First-principles data

At the r2SCAN meta-GGA level, Ag2ScAlO4 (space group P2/m, no. 10) shows a V/N of 12.4 Å³ per atom.

According to r2SCAN meta-GGA, Nb4MnPt5 (space group P4/mmm, no. 123) has a Nb-4d N(EF) per eV per Nb atom of 0.60, a Mn-3d N(EF) per eV per Mn atom of 0.15 and a Pt-5d N(EF) per eV per Pt atom of 0.24.

According to r2SCAN meta-GGA, Ca8NiAu2 (space group C2/m, no. 12) has a V/N of 33.6 Å³ per atom.

At the r2SCAN shifted to the HSE06 gap level, LiSrPO4 (space group P61) shows an E_onset (direct absorption, α = 1/μm) of 7.94 eV, a calculated absorption onset relative to the band gap of 0.88 eV, an E_onset (direct absorption, α = 10/μm) of 8.56 eV, an α_dir(589 nm) of 0.00 per μm and a maximum theoretical PV efficiency for a 0.5-micrometer-thick absorber (direct absorption only) of 0.0 %.

According to DFT (PBEsol), Co7Au (space group Fm-3m, no. 225) has a V/N of 11.3 Å³ per atom.

At the r2SCAN meta-GGA level, Rb2Be2Si6O15 (space group Cmc21, no. 36) shows an energy above the hull (EAH) of 3 meV atom⁻¹, an atomization energy per atom of 6.13 eV/atom and a calculated density of 2.94 g/cm³.

According to r2SCAN meta-GGA, Sb-121 Mossbauer data on Ti4AlC2Sb (space group P-6m2, no. 187) has a δIS (Sb, rel. to InSb) of -0.20 mm/s, a Sb Mössbauer quadrupole coupling constant e²qQ of 11.68 mm/s, a Vzz(Sb) of -26.6 ×10²¹ V/m² and an asymmetry parameter η of the Sb EFG tensor of 0.00.

According to r2SCAN meta-GGA, Mg2Zr2CuAgAu2 (space group P-4m2, no. 115) has an electronic DOS at the Fermi energy of 0.41 per eV per atom.

At the r2SCAN+rVV10 shifted to the HSE06 gap level, K5AgBi2 (space group R-3m, no. 166) shows a calculated absorption onset relative to the band gap of 0.46 eV, an E_onset (direct absorption, α = 10/μm) of 1.94 eV and a maximum theoretical PV efficiency for a 0.5-micrometer-thick absorber (direct absorption only) of 18.0 %.

At the r2SCAN+U level, MgMn2O(PO4)2 (space group Pnma, no. 62) shows a dNN(P–O) of 1.50 Å, a dNN(Mn–O) of 1.87 Å and a dNN(Mg–O) of 2.02 Å.

At the HISS level, La2Rh2Au (space group P2/m, no. 10) shows a V/N of 23.3 Å³ per atom.

At the r2SCAN+U level, CrTa2O6 (space group C2/m, no. 12) shows a splitting between the top valence band and the next same-spin band of 0.82 eV.